GaBiS4 [Cmmm]
functional: HISS
remark: doubtful: it relaxed to a cell whose proportions differ from the given one's by over 8%
unit cell volume (12 atoms): 272.2 Å³

LaPd<sub>2</sub>As<sub>2</sub> [I4/mmm]
functional: GGA-PBE
unit-cell volume (Z = 2): 199.1 Å³

rorisite (CaFCl) [P4/nmm]
functional: MACE-MPA-0 (machine-learned potential)
conventional cell volume: 104.5 Å³
number of atoms in the cell: 6

MgFeGa [I4mm]
functional: r²SCAN
remark: not the ground state; doubtful
volume of the unit cell (6 atoms): 93.78 Å³

VN<sub>2</sub>O<sub>7</sub> [C2/m]
functional: r²SCAN+U+rVV10
unit cell volume (40 atoms): 500.8 Å³

MnAl<sub>2</sub>SnO<sub>6</sub> [R3]
functional: HSE
cell volume (hexagonal axes, Z = 3): 297.8 Å³
volume per atom: 9.927 Å³

KZr2As2 [I4/mmm]
functional: r²SCAN
conventional cell volume: 290.7 Å³
number of formula units Z: 2

WGa3 [I4/mmm]
functional: GGA-PBEsol
unit-cell volume: 120.6 Å³
number of atoms in the cell: 8

HgF2 [Pnma]
functional: PET-MAD-S 1.6 (machine-learned potential)
unit cell volume: 156.2 Å³
number of atoms in the cell: 12
volume per atom: 13.02 Å³

RuIrGe2 [P4/mmm]
functional: HSE
unit cell volume (Z = 1): 55.68 Å³

CaMgCu<sub>2</sub>Al<sub>2</sub> [P-3m1]
functional: SevenNet-0 (machine-learned potential)
unit cell volume (6 atoms): 111.6 Å³

MnAl<sub>2</sub>S<sub>2</sub>Se<sub>2</sub> [P1]
functional: PET-OMat-S (machine-learned potential)
unit cell volume: 166.7 Å³
number of atoms in the cell: 7

WHfRbCsB2O9 [Cc]
functional: r²SCAN
unit cell volume: 1113 Å³
number of formula units Z: 4

Sc<sub>2</sub>TiN<sub>3</sub> [C2/m]
functional: r²SCAN
volume of the unit cell: 254.9 Å³
number of atoms in the cell: 24

Sr2TiRuO6 [I4/m]
functional: GGA-PBEsol
remark: doubtful
unit-cell volume (Z = 2): 236.5 Å³

wurtzite MgTe [P6<sub>3</sub>mc]
functional: HSE06+D3
cell volume V: 132.4 Å³
number of atoms in the cell: 4

In<sub>2</sub>Al<sub>8</sub>P<sub>5</sub>As<sub>5</sub> [Cm]
functional: GGA-PBE
conventional cell volume: 926.4 Å³
number of formula units Z: 2

CsHg<sub>4</sub>P<sub>2</sub>As [P4/mmm]
functional: PBEsol+D3(BJ)
conventional cell volume: 194.2 Å³
number of atoms in the cell: 8
volume per atom: 24.27 Å³

MnCoCuGe2 [Pmma]
functional: r²SCAN
volume of the conventional unit cell: 134.9 Å³
number of atoms in the cell: 10
volume per atom: 13.49 Å³

Al<sub>3</sub>NAs<sub>2</sub> [P-3m1]
functional: PET-OMAD-S (machine-learned potential)
unit cell volume: 86.80 Å³
number of atoms in the cell: 6
volume per atom: 14.47 Å³

full-Heusler TiRu<sub>2</sub>Al
functional: BLYP
unit cell volume: 234.6 Å³
number of atoms in the cell: 16

AgAl3Sb2Te2 [P-4m2]
functional: GGA-PBEsol
unit cell volume: 237.5 Å³
number of atoms in the cell: 8

K<sub>3</sub>Mg<sub>2</sub>Ti<sub>2</sub>F<sub>13</sub> [Immm]
functional: r²SCAN+U
volume of the conventional unit cell: 1150 Å³
number of atoms in the cell: 80

Sc<sub>2</sub>P [P4/nmm]
functional: GGA-PBEsol
unit cell volume: 107.5 Å³
number of formula units Z: 2
volume per atom: 17.92 Å³